Computed values

crystal	space group	functional	result
GaPtSrGe2	I-4m2	r2SCAN	unit-cell volume 201.8 Å³; number of formula units Z 2
Al4Ni2CeGe2	P-3m1	r2SCAN	unit cell volume (Z = 2) 311.6 Å³; volume per atom 17.31 Å³